Calculated properties

Within r²SCAN, ZrMn6Sn6 [P6/mmm] is found to have a G of 54 GPa and a Young's modulus E of 128 GPa.
Within r²SCAN, Ca<sub>2</sub>MgPt<sub>7</sub>P<sub>3</sub> [I-4m2] is found to have a G of 57.5 GPa, a Young's modulus E of 154 GPa, a Poisson's ratio (μ) of 0.34, a calculated density of 11.9 g/cm³, a bulk modulus under hydrostatic loading of 161 GPa and a universal elastic anisotropy index of 0.01.
Within r²SCAN, MnPt8 [I4/mmm] is found to have a G of 84 GPa and a Young's modulus E of 226 GPa.
Within r²SCAN, Li4UO5 [I4/m] is found to have a G of 55.5 GPa, a Young's modulus E of 137 GPa, a Poisson's ratio (μ) of 0.24, a calculated density of 5.78 g/cm³, a bulk modulus under hydrostatic loading of 86.5 GPa and a universal elastic anisotropy index of 0.69.
CaNiVO(PO<sub>4</sub>)<sub>2</sub> [Pnma] was studied in r2SCAN+U, where its G equals 50.7 GPa, its Young's modulus E equals 129 GPa, its Poisson's ratio (μ) equals 0.27, its calculated density equals 3.56 g/cm³, its bulk modulus under hydrostatic loading equals 85.9 GPa and its universal elastic anisotropy index equals 0.84.
Sc<sub>3</sub>As<sub>2</sub>Te [P6<sub>3</sub>/mmc] was studied in r²SCAN, where its G equals 56.3 GPa, its Young's modulus E equals 138 GPa, its Poisson's ratio (μ) equals 0.23, its calculated density equals 5.18 g/cm³, its bulk modulus under hydrostatic loading equals 83.8 GPa and its universal elastic anisotropy index equals 0.14.
CoNi<sub>2</sub> [Pm] was studied in r²SCAN, where its G equals 82.5 GPa, its Young's modulus E equals 220 GPa, its Poisson's ratio (μ) equals 0.33, its calculated density equals 9.22 g/cm³, its bulk modulus under hydrostatic loading equals 221 GPa and its universal elastic anisotropy index equals 0.80.
Within r²SCAN, EuPd<sub>2</sub>Si<sub>2</sub> [I4/mmm] is found to have a G of 52 GPa and a Young's modulus E of 135 GPa.